Simulation summary

monoclinic Sc5SiTe5 (C2/m, No. 12)
functional: r2SCAN+rVV10
elastic constant (C44): 30.6 GPa
elastic constant (C55): 47.8 GPa
elastic constant (C66): 30.0 GPa
elastic constant (C15): -14.6 GPa
elastic constant (C25): 0.9 GPa
elastic constant (C35): 10.3 GPa

orthorhombic strontium titanium molybdenum oxide (Sr3TiMoO7) (Imm2, No. 44)
functional: r2SCAN+U
elastic constant (C11): 329 GPa
elastic constant (C12): 76.6 GPa
elastic constant (C13): 84.5 GPa
elastic constant (C22): 268 GPa
elastic constant (C23): 91.5 GPa
elastic constant (C33): 268 GPa

orthorhombic Cu2SiSe3 (Cmc21, No. 36)
functional: r²SCAN
elastic constant (C44): 24.7 GPa
elastic constant (C55): 27.4 GPa
elastic constant (C66): 30.6 GPa

tetragonal Ti-Al-Pb compound Ti5AlPb2 (I4/mcm, No. 140)
functional: r²SCAN
elastic constant (C11): 203 GPa
elastic constant (C12): 53.2 GPa
elastic constant (C13): 64.5 GPa
elastic constant (C33): 178 GPa
elastic constant (C44): 57.3 GPa
elastic constant (C66): 67.4 GPa

monoclinic barium yttrium silver selenide (BaYAgSe3) (P21/m, No. 11)
functional: r2SCAN+rVV10
elastic constant (C11): 57.9 GPa
elastic constant (C12): 31.9 GPa
elastic constant (C13): 32.5 GPa
elastic constant (C22): 100 GPa
elastic constant (C23): 30.7 GPa
elastic constant (C33): 86.9 GPa

Th3P4-type Th3Sb4
functional: r2SCAN+rVV10
elastic constant (C11): 155 GPa
elastic constant (C12): 49.7 GPa
elastic constant (C44): 43.2 GPa

orthorhombic Tb-Fe-Al compound TbFe2Al10 (Cmcm, No. 63)
functional: r²SCAN
elastic constant (C11): 210 GPa
elastic constant (C12): 48.8 GPa
elastic constant (C13): 47.2 GPa
elastic constant (C22): 235 GPa
elastic constant (C23): 44.3 GPa
elastic constant (C33): 200 GPa

monoclinic Ho-Ir compound Ho5Ir2 (C2/c, No. 15)
functional: r²SCAN
elastic constant (C46): -5.4 GPa